| Compound | Symmetry | System | Theory | Remark | Result | experiment |
|---|---|---|---|---|---|---|
| hexagonal silicon dioxide (SiO₂) | P6₂22 | - | PBE+D3(BJ) | doubtful | hole effective mass (harmonic mean over directions) 2.968 m₀ | - |
| cubic Li₈S₃Te | Pm-3m | - | DFT-LDA | - | hole effective mass (harmonic mean over directions) 0.607 m₀ | - |
| zincblende GeSi | - | (001) biaxial strain, ε = -0.5% | r²SCAN | - | hole effective mass (harmonic mean over directions) 0.160 m₀; energy relative to the unstrained structure 0.555 meV/atom; mean in-plane stress (negative in compression) -0.834 GPa | - |
| trigonal Cd₂HgS₃ | P3m1 | - | GGA-PBEsol | - | hole effective mass (harmonic mean over directions) 0.142 m₀ | - |
| monoclinic Al₃As₇Ga₄ | Cm | (100) biaxial strain, ε = +2.4% | DFT-LDA | - | hole effective mass (harmonic mean over directions) 0.115 m₀; energy relative to the unstrained structure 12.81 meV/atom; mean in-plane stress (negative in compression) 3.682 GPa | - |
| parascandolaite (potassium magnesium trifluoride) | - | external pressure of 6 GPa | PBEsol+D3(BJ) | doubtful | hole effective mass (harmonic mean over directions) 2.209 m₀ | - |
| rhombohedral Al₃InO₆ | R3 | - | GGA-PBEsol | - | hole effective mass (harmonic mean over directions) 2.257 m₀ | - |
| orthorhombic O₆Pb₂ScV | Amm2 | - | DFT-LDA | - | hole effective mass (harmonic mean over directions) 0.496 m₀ | - |
| zinc-blende GaP | F-43m | at 1 GPa | GGA-PBE | - | hole effective mass (harmonic mean over directions) 0.217 m₀ | GaP (F-43m) at ambient pressure: hole mass = 0.6 m_e (single value) |
| PbZrO3 | Pnma | - | GGA-PBE | doubtful | hole effective mass (harmonic mean over directions) 0.781 m₀ | - |
| K3Sb | P63/mmc | - | BLYP+D3(BJ) | doubtful | hole effective mass (harmonic mean over directions) 1.343 m₀ | - |
| α-caesium bifluoride | - | - | SCAN | - | hole effective mass (harmonic mean over directions) 2.609 m₀ | - |